Computed values

[DFT (r2SCAN)] Ba7Ru4O15Cl2 (R-3m): mass per unit volume = 5.51 g/cc, E_hull (compound itself excluded from the hull) = -2 meV per atom, cohesive energy per atom = 5.31 eV/atom, DOS at the Fermi level = 0.08 per eV per atom